Compound; Symmetry; Functional; Result
trigonal ordered Cs1.5Na0.5MoO4; P-3m1, No. 164; r2SCAN; "cell volume 286.6 Å³; number of atoms in the cell 14"
orthorhombic HfPt5; Cmmm, No. 65; SCAN+rVV10; "unit-cell volume 182.9 Å³; number of formula units Z 2"